First-principles data

Co3Fe5 (Pmm2)
functional: r²SCAN
cell volume (Z = 1): 93.26 Å³

Rb2CuMgF6 (P4/mmm)
functional: r²SCAN
volume of the unit cell: 134.8 Å³
number of formula units Z: 1

arsenic mononitride (Cmc21)
functional: rev-vdW-DF2
unit cell volume (8 atoms): 118.9 Å³

ferroelectric orthorhombic hafnium(IV) oxide
functional: CHGNet 0.3.0+D3(BJ) (machine-learned potential)
cell volume V (Z = 4): 133.2 Å³

MnCo (Pm-3m)
functional: PET-OMat-S (machine-learned potential)
volume of the conventional unit cell (Z = 1): 23.16 Å³

Sr3MgSi8 (R32)
functional: r²SCAN
volume of the conventional unit cell (hexagonal axes, Z = 3): 805.3 Å³
volume per atom: 22.37 Å³

Ag4CuCl7 (Cm)
functional: r²SCAN+rVV10
unit cell volume: 494.9 Å³
number of formula units Z: 2

BiAs3Se6 (P21/m)
functional: GGA-PBEsol
unit-cell volume: 494.1 Å³
number of atoms in the cell: 20
volume per atom: 24.70 Å³

SrPtSn (Pnma)
functional: GGA-PBE
cell volume V (12 atoms): 299.0 Å³

TaNbSi2P2 (P4mm)
functional: BEEF-vdW
cell volume (6 atoms): 91.18 Å³

C13H6F4O4Se (P212121)
functional: DFT-LDA
conventional cell volume: 1076 Å³
number of atoms in the cell: 112

Fr2NpS4 (I4/mmm)
functional: r²SCAN+rVV10
unit cell volume: 469.7 Å³
number of formula units Z: 2

alpha-CdSO4 (Pmn21)
functional: GGA-PBEsol
cell volume V: 147.2 Å³
number of atoms in the cell: 12

La3As4 (I4/mmm)
functional: r²SCAN+rVV10
volume of the unit cell (Z = 2): 411.9 Å³

Tm6Co30P19 (P-6)
functional: r²SCAN
cell volume: 647.4 Å³
number of atoms in the cell: 55
volume per atom: 11.77 Å³

ScGaAl2O6 (R3)
functional: r²SCAN
volume of the unit cell (hexagonal axes): 284.0 Å³
number of atoms in the cell: 30

CuTaO3 (R-3c)
functional: r²SCAN
unit cell volume (hexagonal axes): 330.0 Å³
number of atoms in the cell: 30

PtCuAl (P3m1)
functional: GGA-PBEsol
volume of the unit cell: 41.50 Å³
number of atoms in the cell: 3

niobium(IV) sulfide (R-3m)
functional: r²SCAN+D3(BJ)
unit cell volume (hexagonal axes, 9 atoms): 177.5 Å³

VCo3Zn2 (P4/mmm)
functional: HSE
unit cell volume (6 atoms): 68.68 Å³

LaHg2 (P6/mmm)
functional: PET-MAD-S 1.6 (machine-learned potential)
cell volume V: 79.58 Å³
number of atoms in the cell: 3

Tl2TeO6 (P-31m)
functional: r²SCAN
volume of the conventional unit cell: 115.9 Å³
number of atoms in the cell: 9

TaWS4 (Pmma)
functional: PBE+D3(BJ)
unit-cell volume (Z = 2): 217.5 Å³

SrAg2S2 (I41/amd)
functional: SevenNet-0 (machine-learned potential)
volume of the conventional unit cell (Z = 4): 492.3 Å³
volume per atom: 24.61 Å³